* YLuSiGeO7 in P1: SevenNet-l3i5 (machine-learned potential) unit cell volume 149.3 Å³, number of atoms in the cell 11
* CaAl2Ge2O8 in P-3: r2SCAN cell volume (Z = 1) 177.8 Å³, volume per atom 13.68 Å³
* Li<sub>2</sub>HgSi<sub>2</sub>O<sub>6</sub> in R-3: LDA (remark: doubtful: it relaxed to a cell whose proportions differ from the given one's by over 8%) conventional cell volume (hexagonal axes) 366.6 Å³, number of formula units Z 3, volume per atom 11.11 Å³
* Lu3InS in Pm-3m: PBEsol unit cell volume (Z = 1) 120.8 Å³, volume per atom 24.16 Å³
* SnO<sub>2</sub> in I-42d: HSE06 cell volume (12 atoms) 279.6 Å³, volume per atom 23.30 Å³
* BaPtZnGa2 in I-4m2: r2SCAN+SOC unit cell volume (10 atoms) 218.6 Å³
* K<sub>2</sub>AgSb in Cmcm: r2SCAN conventional cell volume (16 atoms) 548.2 Å³, volume per atom 34.26 Å³
* Na<sub>2</sub>PtH<sub>6</sub> in Fm-3m: MACE-MPA-0 (machine-learned potential) volume of the unit cell (36 atoms) 398.0 Å³
* D022 NbPd<sub>3</sub>: WC cell volume 120.7 Å³, number of formula units Z 2, volume per atom 15.09 Å³
* Fe<sub>3</sub>CuPtNi<sub>7</sub> in Pmmm: BEEF-vdW cell volume (Z = 1) 142.3 Å³, volume per atom 11.86 Å³
* TlScSe2 in R-3m: r2SCAN+rVV10 unit-cell volume (hexagonal axes) 307.7 Å³, number of atoms in the cell 12
* MgZn<sub>2</sub>Ge<sub>3</sub>As<sub>6</sub> in C2: r2SCAN cell volume 557.5 Å³, number of atoms in the cell 24
* CuPd<sub>4</sub>In in Cmmm: PET-OMat-S (machine-learned potential) volume of the unit cell (12 atoms) 186.5 Å³
* CuPt-ordered In<sub>0.5</sub>Ga<sub>0.5</sub>As in R3m: PET-OMat-S (machine-learned potential) volume of the conventional unit cell (hexagonal axes, 12 atoms) 321.3 Å³
* Cu<sub>16</sub>Zn<sub>8</sub>Sn<sub>8</sub>OTe<sub>7</sub>Se<sub>24</sub> in P1: HSEsol unit cell volume (64 atoms) 1513 Å³, volume per atom 23.64 Å³
* CoIr2 in Cm: r2SCAN unit-cell volume (Z = 4) 160.3 Å³
* Cd3ZnS4 in I-42m: r2SCAN+rVV10 unit cell volume 375.4 Å³, number of formula units Z 2
* FePO<sub>4</sub> in P-1: r2SCANh conventional cell volume 156.2 Å³, number of atoms in the cell 12
* Ba2Sr(BO3)2 in C2/m: r2SCAN volume of the conventional unit cell 323.6 Å³, number of formula units Z 2
* Zr<sub>5</sub>Mo<sub>2</sub> in I4/mmm: HSE03 unit cell volume (14 atoms) 290.7 Å³, volume per atom 20.77 Å³
* Rb<sub>5</sub>AuO<sub>2</sub>Te in P4/mmm: PBEsol volume of the conventional unit cell (9 atoms) 298.1 Å³
* Hf<sub>3</sub>Os<sub>2</sub>Pd<sub>2</sub> in I4/mmm: PBEsol volume of the unit cell 232.5 Å³, number of formula units Z 2, volume per atom 16.61 Å³
* TlPbI<sub>3</sub> in Cmcm: PBEsol unit-cell volume (Z = 4) 793.1 Å³
* SiO2 in P1: PET-OMat-S (machine-learned potential) unit cell volume (Z = 4) 210.1 Å³
* (CO<sub>2</sub>)(Br<sub>2</sub>) in P2<sub>1</sub>/c: r2SCAN+rVV10 cell volume V 222.7 Å³, number of formula units Z 2
* Sr<sub>2</sub>ZnP<sub>2</sub> in I4/mmm: rev-vdW-DF2 unit cell volume (Z = 2) 295.6 Å³
* HfZrTi<sub>2</sub>O<sub>8</sub> in Cm: PBEsol unit-cell volume (24 atoms) 305.8 Å³
* ZnBr3 in C2: WC volume of the conventional unit cell (Z = 4) 523.9 Å³
* Zn<sub>4</sub>Ti<sub>5</sub>SiO<sub>16</sub> in Cm: r2SCANh volume of the conventional unit cell (52 atoms) 548.1 Å³
* EuB2ZrO6 in R-3c: PBE+U cell volume (hexagonal axes) 757.8 Å³, number of atoms in the cell 60
* δ-WN in P-6m2: AM05 volume of the conventional unit cell (2 atoms) 20.19 Å³
* HfZrW<sub>2</sub>V<sub>4</sub>Ge<sub>4</sub> in I4mm: SCAN volume of the unit cell (24 atoms) 364.7 Å³